Formula & Space group & Method & Result \\
\hline
WGe2 & I4/mmm & PET-OMAD-S (machine-learned potential) & unit-cell volume (Z = 2) 89.42 Å³; volume per atom 14.90 Å³ \\
PdCu4 & I4/m & HSE12s & volume of the conventional unit cell 127.7 Å³; number of atoms in the cell 10 \\